Computed values

compound & symmetry & case & functional & calculated band gap [eV] \\
\hline
CsK2TlCl4 & P2/m & biaxially strained by +0.5% in the (010) plane & PBEsol0 & 5.59 \\
Ca4ReN4 & P-1 & - & HSE06 & 0.77 \\
C8H6N2O2Te4 & P-1 & biaxially strained by -1% in the (010) plane & r²SCAN & 0.00 \\
YWN3 & C2/m & - & HSE06 & 1.29 \\
In4SeS5 & Pmmn & - & r²SCAN+rVV10 & 0.80 \\
CsLiB2C14 & Pmmm & - & r²SCAN & 0.00 \\
LiMnCr2F8 & Cmm2 & - & HSE06 & 2.86 \\
TaAlSi & Fdd2 & - & r²SCAN+rVV10 & 0.00 \\
Sc3BiTe2 & Immm & - & LDA & 0.00 \\
Ni2GaSnAl & P2/c & 2 + 2 superlattice & HSE06 & 0.00 \\
SrAlBi & Pnma & - & r²SCAN+rVV10 & 0.00 \\
H2AlBr5 & P1 & - & rVV10 & 3.71 \\